Calculated properties

- θ-Ni2Si in P63/mmc, (10-10) surface, ending in half a plane of Ni over NiSi: r2SCAN tensile surface stress averaged over directions 3.3 N/m
- Ag2SnTeSe2(110) in Cmc21, terminated by a half-occupied layer of Se, with Ag beneath: r2SCAN+rVV10 tensile surface stress averaged over directions 0.0 N/m
- zinc blende CdTe(100) in F-43m, terminated by a half-occupied layer of Cd, with Te beneath: r2SCAN+rVV10 tensile surface stress averaged over directions 0.1 N/m
- Ca2NiN2(001) in I4/mmm, Ca-terminated, with N beneath: r2SCAN tensile surface stress averaged over directions 2.3 N/m
- rock-salt LuSe in Fm-3m, (100) surface, ending in LuSe over LuSe: r2SCAN tensile surface stress averaged over directions 4.4 N/m
- ErMn4Al8(110) in I4/mmm, terminated by a half-occupied layer of Mn, with 2 Al beneath: r2SCAN tensile surface stress averaged over directions 1.0 N/m
- Ni4N(110) in Pm-3m, terminated by a half-occupied layer of Ni, with Ni2N beneath: r2SCAN tensile surface stress averaged over directions 1.9 N/m
- Nb2NiP(10-1) in P21/m, Ni-terminated, with Nb beneath: r2SCAN tensile surface stress averaged over directions 2.4 N/m
- CaSc4Rh5 in P4/mmm, (101) surface, ending in half a plane of CaRh over ScRh: r2SCAN tensile surface stress averaged over directions 0.8 N/m
- Rb2SnCl6 in Fm-3m, (111) surface, ending in RbCl3 over Sn: r2SCAN+rVV10 tensile surface stress averaged over directions 0.1 N/m
- YbCd2Sb2(11-21) in P-3m1, Cd-terminated, with Sb beneath: r2SCAN+rVV10 tensile surface stress averaged over directions 1.8 N/m
- CrFe2Rh(101) in I4/mmm, terminated by a half-occupied layer of Cr, with Fe beneath: r2SCAN tensile surface stress averaged over directions 1.5 N/m
- CoPt2(001) in I4/mmm, Pt-terminated, with Co beneath: r2SCAN tensile surface stress averaged over directions 2.1 N/m
- CaLa2Ag3(001) in P4/mmm, terminated by a half-occupied layer of Ca, with Ag beneath: r2SCAN tensile surface stress averaged over directions -0.1 N/m
- Ta3Si2 in P4/mbm, (110) surface, ending in half a plane of Ta2Si2 over Si: r2SCAN tensile surface stress averaged over directions 2.9 N/m
- ScSn3 in Cmcm, (110) surface, ending in Sc over Sn: r2SCAN tensile surface stress averaged over directions 1.0 N/m
- SrPtSi(100) in P213, Si-terminated, with Sr beneath: r2SCAN tensile surface stress averaged over directions 0.6 N/m
- Y5BiTe5(010) in C2/m, Y5BiTe5-terminated, with Y5BiTe5 beneath: r2SCAN+rVV10 tensile surface stress averaged over directions 0.9 N/m
- NaTl-type LiZn in Fd-3m, (110) surface, ending in LiZn over LiZn: r2SCAN tensile surface stress averaged over directions -0.5 N/m
- La2AuSn2(010) in C2/m, La2AuSn2-terminated, with La2AuSn2 beneath: r2SCAN tensile surface stress averaged over directions 0.5 N/m
- CaAu2Si2(103) in I4/mmm, Au-terminated, with Si beneath: r2SCAN tensile surface stress averaged over directions 0.3 N/m
- omeiite (OsAs2) in Pnnm, (101) surface plane, As-terminated, with Os beneath: r2SCAN tensile surface stress averaged over directions 0.4 N/m
- Y6As3PSe2 in C2/m, (100) surface, ending in Y2AsSe over Y2AsP: r2SCAN tensile surface stress averaged over directions 1.5 N/m
- ZrCr2(010) in Cmcm, Cr-terminated, with 2 Zr beneath: r2SCAN tensile surface stress averaged over directions 0.5 N/m